Task: estimate the PET-OMat-S (machine-learned potential) result for Hf2ZrGa3 (Cmmm).
Answer: unit cell volume (12 atoms) 222.6 Å³

Task: estimate the r2SCAN result for V2Ni3 (I4/mmm).
Answer: unit cell volume (10 atoms) 113.3 Å³

Task: estimate the GFN1-xTB (tight binding) result for ordered MoS1.5Se0.5 (P3m1) (remark: doubtful: it relaxed to a cell whose proportions differ from the given one's by over 8%).
Answer: unit cell volume 110.7 Å³, number of atoms in the cell 6 and volume per atom 18.45 Å³

Q: What does non-SCC DFTB (tight binding) give for β-silicon nitride?
A: The unit cell volume (Z = 2) is 146.5 Å³ and the volume per atom is 10.46 Å³.

Task: estimate the PBEsol result for Ca3Hg2Ga (P4/mmm).
Answer: unit cell volume (Z = 1) 150.0 Å³ and volume per atom 25.01 Å³

Q: What does vdW-DF2 give for CaZn2P2 (P-3m1)?
A: The unit cell volume (5 atoms) is 104.3 Å³.

Q: What does PET-OMat-S (machine-learned potential) give for Ba2PdS (R-3m)?
A: The unit cell volume (hexagonal axes, Z = 3) is 416.7 Å³.

Task: estimate the r2SCAN result for Sc2Ni2Si3 (Cmcm).
Answer: unit cell volume 409.9 Å³ and number of atoms in the cell 28

Task: estimate the PET-MAD-S 1.6+D3(BJ) (machine-learned potential) result for BiSb3Te6 (Pm).
Answer: unit cell volume 334.4 Å³, number of atoms in the cell 10 and volume per atom 33.44 Å³

Task: estimate the PET-OMat-S (machine-learned potential) result for W3SiC4 (P-43m).
Answer: unit cell volume (Z = 1) 99.47 Å³

Task: estimate the MS2 result for RhIr7 (Fm-3m).
Answer: unit cell volume (Z = 4) 444.4 Å³

Q: What does r2SCAN give for Nb3As (P42/n)?
A: The unit cell volume is 555.5 Å³ and the number of atoms in the cell is 32.

Task: estimate the r2SCAN result for Ti2CO (R-3m).
Answer: unit cell volume (hexagonal axes) 119.9 Å³ and number of formula units Z 3

Q: What does r²SCAN+rVV10 give for RbBrCl2 (Pnma)?
A: The unit cell volume (Z = 4) is 481.1 Å³ and the volume per atom is 30.07 Å³.

Task: estimate the r²SCAN+rVV10 result for C5H5CuIN3O2 (P21/c).
Answer: unit cell volume 775.2 Å³ and number of atoms in the cell 68

Q: What does PET-OMat-S (machine-learned potential) give for Ga5SiTe4 (I4/m)?
A: The unit cell volume (20 atoms) is 546.4 Å³ and the volume per atom is 27.32 Å³.